CdSiP2 chalcopyrite by G0W0@HSE06 → minimum direct energy gap Eg from HSE06-based G₀W₀ 2.33 eV, excess of the smallest direct quasiparticle bandgap over the fundamental one in one-shot GW from HSE06 0.00 eV; vs experimental value: smallest direct gap = 2.65 eV (298 K)